Task: estimate the r2SCAN result for trigonal Li2HfN2 (space group P-3m1).
Answer: electron mass (in the ab plane) 0.52 m_e and electron mass (along c) 4.2 m_e

Task: estimate the r2SCAN result for orthorhombic Ta3Nb2Ru (space group Imma).
Answer: permittivity at 633 nm (ε1) -2.3 and permittivity at 633 nm (ε2) 25

Q: What does HSE06 give for orthorhombic Ag2GeSeS2 (space group Cmc2_1)?
A: The theoretical least direct gap is 1.47 eV and the theoretical band gap with spin-orbit coupling is 1.46 eV.

Q: What does r2SCAN+rVV10 give for orthorhombic BaAu2GeTe4(010) (space group I222) (terminated by 2 Te, with BaAu2Ge beneath)?
A: The tensile surface stress averaged over directions is 0.6 N/m.

Task: estimate the GW (G₀W₀@r2SCAN) result for hexagonal K3ScSi2O7 (space group P6_3/mmc).
Answer: theoretical band gap 6.39 eV

Q: What does r2SCAN give for cubic Ba4Cu3SnO9 (space group Pm-3n) (at 300 K)?
A: The lattice thermal conductivity is 3.6 W/(m K), the isotopically pure lattice thermal conductivity is 3.6 W/(m K), the lattice thermal conductivity in 100 nm grains is 2.7 W/(m K), the lattice thermal diffusivity is 1.5 mm²/s, the isochoric heat capacity is 2.38 MJ/(m³ K) and the heat capacity weighted anharmonic linewidth percent of frequency is 2.6.

Task: estimate the r2SCAN result for monoclinic CaLa3C (space group P2_1/c).
Answer: resistivity times mean free path along worst axis 74.6 ×10⁻¹⁶ Ω m² and spin polarisation of current 56 %

Task: estimate the r2SCAN result for Li2SrTa2O7 (space group I4/mmm).
Answer: quadrupole coupling size (Sr) 2.47 MHz, highest NQR line (Sr) 0.411 MHz, field gradient Vzz (Ta) -10.7 ×10²¹ V/m², field gradient's asymmetry (Ta) 0.00, quadrupole coupling size (Ta) 818 MHz and highest NQR line (Ta) 175 MHz

Task: estimate the r2SCAN result for orthorhombic Sm2Ni3Si5 (space group Ibam).
Answer: interband ε2 (3 eV) 15 and interband ε2 (5 eV) 11

Task: estimate the r2SCAN+rVV10 result for monoclinic TlCeP2Se6 (space group P2_1/c).
Answer: formation energy -0.79 eV/atom

Q: What does r2SCAN give for orthorhombic LuScInF7 (space group Amm2)?
A: The hole mass (harmonic mean over directions) is 3.362 m_e and the highest zone-centre vibration of the computed cell is 530.7 cm⁻¹.

Q: What does PBEsol give for hexagonal Sc4O2SbTe (space group P-6m2)?
A: The density is 5.827 g/cm³, the mean distance to the nearest neighbour is 2.426 Å, the lattice constant a is 3.422 Å, the lattice constant c is 12.96 Å and the mean distance from the O site to its 6 nearest neighbours is 2.272 Å.

Task: estimate the r2SCAN+rVV10 shifted to the HSE06 gap result for orthorhombic C5H6MnN8 (space group Fdd2).
Answer: refractive index at long wavelengths 1.86, electronic permittivity 3.47, refractive index at 589 nm 1.96, birefringence at long wavelengths 0.374, birefringence at 589 nm 0.408 and onset of direct absorption at 1 per μm 2.21 eV

Q: What does r2SCAN give for monoclinic Zn2Sn2As3N (space group C2)?
A: The elastic constant (C11) is 129 GPa, the elastic constant (C12) is 57.9 GPa, the elastic constant (C13) is 41.1 GPa, the elastic constant (C22) is 111 GPa, the elastic constant (C23) is 57.8 GPa and the elastic constant (C33) is 125 GPa.

Task: estimate the r2SCAN and HSE06 result for pyrochlore Cd2Ru2O7.
Answer: strongest infrared line 528 cm-1, strongest infrared line's intensity 12886 km/mol, total infrared intensity 27968 km/mol and highest polar longitudinal frequency 762 cm-1

Task: estimate the r2SCAN result for monoclinic Sr2CdIrO6 (space group P2_1/c).
Answer: lead of the lowest order, collinear or not, over parallel spins 18 meV per magnetic atom

Task: estimate the HSE06 result for cubic V2CrMn (space group Fm-3m) (remark: doubtful: it includes the strain energy of another functional's geometry).
Answer: formation energy 0.43 eV/atom

Task: estimate the HSE06 result for monoclinic LaNb7O12 (space group P2_1/c).
Answer: formation energy -2.67 eV/atom

Task: estimate the HSE06 result for monoclinic Sc2Ti2O7 (space group C2/m).
Answer: theoretical band gap 5.44 eV

Task: estimate the r2SCAN with spin–orbit coupling result for orthorhombic NbFeGa (space group Imma).
Answer: orbital moments (spins along a, Fe) 0.066 μB and orbital moments (spins along b, Fe) 0.055 μB

Q: What does r2SCAN give for triclinic Mg4TiN4 (space group P-1)?
A: The mean phonon frequency (Mg) is 314 cm-1, the mean phonon frequency (Ti) is 365 cm-1 and the mean phonon frequency (N) is 499 cm-1.

Task: estimate the r2SCAN result for tetragonal AuF2 (space group I4/mcm).
Answer: electrons per atom (filled shells, Au 5d) 9.3, band centre from the valence band top (filled shells, Au 5d) -2.29 eV, electrons per atom (filled shells, F 2p) 5.6 and band centre from the valence band top (filled shells, F 2p) -4.78 eV

Task: estimate the r2SCAN+rVV10 result for triclinic Si3As2Se3 (space group P1).
Answer: formation energy -0.31 eV/atom

Task: estimate the r2SCAN+U result for Ba2MnF6 (space group P-3m1).
Answer: Curie Weiss temperature -2.5 K

Q: What does HSE06 give for RhAsS (space group P213)?
A: The theoretical least direct gap is 2.25 eV and the theoretical band gap with spin-orbit coupling is 1.88 eV.
Experiment gives RhAsS (phase not stated) a band gap of 1.2 eV.

Q: What does r2SCAN give for cubic Ni3FeTe4 (space group P-43m)?
A: The volume is 22.7 Å³/atom.

Task: estimate the r2SCAN with HSE06 band edges result for Be_{Al} in tetragonal CuMg2AlSe4 (space group I-42m) (in the growth that favours it most).
Answer: formation energy with Fermi level in mid gap 0.33 eV

Q: What does HSE06 give for TiSi2C3 (space group Imm2)?
A: The lowest optical phonon at the zone centre (negative if imaginary) is 228.1 cm⁻¹.

Task: estimate the r2SCAN result for trigonal CaZn7O8(11-20) (space group P3m1) (terminated by half a layer of Zn4O2, with O beneath, from the bulk band edges).
Answer: surface ionization energy 5.59 eV

Q: What does r2SCAN+U give for monoclinic CaLaCrSnO6 (space group Pc)?
A: The mean spins with what they induce (Cr) is 3 μB.

Q: What does r2SCAN+rVV10 shifted to the HSE06 gap give for triclinic C14H13N5O5S (space group P-1)?
A: The onset of direct absorption at 1 per μm is 3.84 eV, the theoretical onset above band gap is 0.47 eV, the onset of direct absorption at 10 per μm is 4.54 eV, the direct absorption at 589 nm is 0.00 per μm and the efficiency of an ideal solar cell 0.5 μm thick by direct absorption is 0.5 %.

Q: What does r2SCAN+U give for CoP2O6 (space group C2/c) (at 300 K)?
A: The cubic forces at classical thermal displacements percent of harmonic is 13.